First-principles data

DFT-r2SCAN run on BaLaZnNbO6 (P1, no. 1) (remark: without LO-TO splitting) finished: maximum zone-center phonon frequency (no LO-TO splitting) = 752 cm-1
DFT (LDA) run on Hf2N2O (I4/mmm, no. 139) finished: calculated bandgap = 1.75 eV
a dielectric-dependent hybrid with spin–orbit coupling run on BiScO3/CaZr0.5Ti0.5O3 on BiScO3(001) (remark: this method failed a lab check: barrier for electrons) finished: conduction-band offset (CaZr0.5Ti0.5O3 minus BiScO3) = 0.181 eV
DFT-r2SCAN run on palladium indium telluride PdInTe (F-43m, no. 216) finished: ε″ (interband, 0.5 eV) = 0.11, ε″ (interband, 0.75 eV) = 0.70, ε″ (interband, 1 eV) = 1.4, ε″ (interband, 1.25 eV) = 2.9, ε″ (interband, 1.5 eV) = 6.2, ε″ (interband, 2 eV) = 14